DFT results

## Hf3TaPd2 in P4mm
DFT (r2SCAN) results
computed energy band gap: 0.00 eV

## Sr2FeO3F in I4mm
DD-RSH-CAM results
computed maximum bandgap in the neighbourhood of the Fermi energy: 5.651 eV
computed energy gap between occupied and unoccupied states: 5.651 eV
largest local magnetic moment (spin contribution): 4.288 Bohr magnetons

## amorphous (HfO2)0.692(TiO2)0.209(Al2O3)0.099
r2SCAN+rVV10 results
remark: a learned potential made the glass
optical relative permittivity ε_opt: 4.40
static dielectric constant: 21.0

## hafnium titanate (HfTiO4) in P-1, oxygen self-interstitial, in the growth that favours it most
r2SCAN with HSE06 band edges results
E_f(q = +1, EF = E_VBM): 1.61 eV
E_f(q = 0, EF = E_VBM): 2.87 eV
E_f(q = -1, EF = E_VBM): 5.47 eV
E_f(q = -2, EF = E_VBM): 7.20 eV

## strontium terbium aluminum selenide Sr2TbAlSe5 in Cmc2_1, vacancy on the selenium sublattice, site 4a at 0 0.5 0.91
hybrid DFT (HSE06) results
remark: further charges may be stable; 4f levels left out
transition level ε(2+/0) measured from the VBM: 1.37 eV
transition level ε(2+/0) measured down from the CBM: 1.09 eV

## La4Mg5 in I4/mmm
DFT (r2SCAN) results
ΔHf: -0.04 eV/atom

## barium trimolybdate (BaMo3O10) in P2_1/c, oxygen self-interstitial
r2SCAN with HSE06 band edges results
ZPL energy for electron capture by the +1 charge state: 2.16 eV
relaxation energy E_rel (electron capture, initial charge +1): 1.36 eV
mean phonon energy of the q → q − 1 electron-capture transition with q = +1: 67 meV
S (Huang–Rhys, lower bound) for e⁻ capture at q = +1: 20.2
classical electron capture barrier ΔEb (initial charge +1): 0.12 eV
PL peak position for radiative electron capture by the +1 charge state: 0.80 eV

## barium trisulfide (BaS3) in P-42_1m, holes in the valence band
HSE06 with spin–orbit coupling results
Seebeck coefficient at 900 K and a carrier concentration of 1e+18 cm⁻³: 778 μV/K
Seebeck coefficient at 900 K and a carrier concentration of 1e+19 cm⁻³: 580 μV/K
Seebeck coefficient at 900 K and a carrier concentration of 1e+20 cm⁻³: 384 μV/K
Seebeck coefficient at 900 K and a carrier concentration of 1e+21 cm⁻³: 198 μV/K

## GdPo in P-6m2
r2SCAN+rVV10 results
average volume of gadolinium atoms by Bader partitioning: 23.2 Å³
average volume of polonium atoms by Bader partitioning: 41.1 Å³

## Be2Sn2PAs3 in C2, +3% biaxial strain in the (001) plane
PET-OMAD-S (machine-learned potential) results
lowest zone-centre optic mode frequency (negative when imaginary): 82.36 1/cm

## Sn2Ge5Si in I-4
HSEsol results
mean atomic volume: 24.5 Å^3/atom

## zinc orthotellurate (Zn3TeO6) in C2/c
DFT (r2SCAN) results
elastic stiffness C46: 5.8 GPa

## amorphous Al25Hf12.5O62.5 (at.%), hafnium-site calcium, mean over sites
hybrid DFT (HSE06) results
remark: this method missed its lab check; a learned potential made the glass; only 2 of 6 sites gave a value
E_vert(-2→-1) referenced to the valence band maximum: 0.30 eV
unrelaxed charge transition level, energy below E_CBM, -2 → -1 in the -2 geometry: 5.34 eV

## Ti6IrZn intermetallic in Pm-3, (1 0 0) slab
DFT (r2SCAN) results
electron work function: 3.79 eV

## Ca2Rh4ZnGa3 intermetallic in P-4m2, (0 0 1) slab, outermost layer a half layer of Ca, subsurface Rh
DFT (r2SCAN) results
electron work function: 3.04 eV

## Sr5Br8Cl2 in P4/n
r2SCAN+rVV10 results
average on-site harmonic force constant for strontium: 66 N/m
average on-site harmonic force constant for bromine: 48 N/m
average on-site harmonic force constant for chlorine: 62 N/m